DFT results

DFT (r2SCAN) gives CoRu6 (R-3m) (remark: another spin order may be lower) a magnetic moment of 2.23 μB per formula unit.